First-principles data

Al5AsSb4 in I-4m2, tetragonal; PBEsol; lowest optical phonon at the zone centre (negative if imaginary): 51.10 cm⁻¹; mean linear thermal expansion coefficient at 300 K: 2.926 10⁻⁶/K; mean Grüneisen parameter at 300 K: 0.369; heat capacity at constant pressure at 300 K: 226.8 J/(mol K); entropy at 298.15 K: 331.0 J/(mol K)
Pd4Al3In5 in P-43m; PBEsol; mean linear thermal expansion coefficient at 300 K: 12.25 10⁻⁶/K; mean Grüneisen parameter at 300 K: 1.838; heat capacity at constant pressure at 300 K: 295.3 J/(mol K); entropy at 298.15 K: 454.9 J/(mol K)
Ba3AuBi3 in Imm2, orthorhombic; r2SCAN+rVV10; energy above hull: 114 meV/atom; cohesive energy: 3.50 eV/atom; states at Fermi level: 0.13 per eV per atom; unenhanced Sommerfeld coefficient: 2.10 mJ/(mol K²); density: 7.71 g/cm³; formation energy with spin-orbit coupling: -0.908 eV/atom
amorphous Sn0.72Si0.28O2; r2SCAN+rVV10 (remark: a learned potential made the glass); vibrational entropy at 300 K: 2.21 k_B per atom; zero-point energy: 78.5 meV/atom
keithconnite (Pd20Te7); r2SCAN, harmonic, at constant volume; harmonic heat capacity at 298 K by r2SCAN: 656 J/(mol K)
SrSbAs in P21/m, monoclinic; r2SCAN+rVV10; energy above hull: 0.0 meV/atom; cohesive energy: 3.49 eV/atom; states at Fermi level: 0.27 per eV per atom; unenhanced Sommerfeld coefficient: 1.89 mJ/(mol K²); density: 5.51 g/cm³; formation energy with spin-orbit coupling: -0.888 eV/atom
CrNbS5 in P21/m, monoclinic; r2SCAN+rVV10; energy above hull: 4 meV/atom; cohesive energy: 4.63 eV/atom; states at Fermi level: 0.25 per eV per atom; unenhanced Sommerfeld coefficient: 4.06 mJ/(mol K²); density: 3.86 g/cm³
AuSn with In substituted for 4 of the 10 Sn atoms; r2SCAN; volume change on forming from the elements: 1.21 %; heat of formation: -0.239 eV/atom; energy above competing phases: -0.023 eV/atom
BaAgAu2Ga in I-4m2, tetragonal; r2SCAN; energy above hull: 68 meV/atom; cohesive energy: 3.41 eV/atom; states at Fermi level: 0.38 per eV per atom; unenhanced Sommerfeld coefficient: 4.45 mJ/(mol K²); density: 9.87 g/cm³; formation energy with spin-orbit coupling: -0.497 eV/atom
La2Ni3AlSi4 in P-4m2, tetragonal; r2SCAN; energy above hull: 35 meV/atom; cohesive energy: 5.17 eV/atom; states at Fermi level: 0.39 per eV per atom; unenhanced Sommerfeld coefficient: 9.2 mJ/(mol K²); density: 5.91 g/cm³
Y4GeO8 in Pnma, orthorhombic; r2SCAN; isochoric heat capacity (50 K): 34 J/(mol K); isochoric heat capacity (100 K): 103 J/(mol K); isochoric heat capacity (200 K): 202 J/(mol K); isochoric heat capacity (298 K): 252 J/(mol K); isochoric heat capacity (600 K): 302 J/(mol K); isochoric heat capacity (1000 K): 316 J/(mol K)
Rh2NbGa in I4/mmm, tetragonal; r2SCAN+rVV10, quasi-harmonic to first order, at constant pressure, with the electrons' part, if any; heat capacity at constant pressure at 300 K by r2SCAN: 96.8 J/(mol K)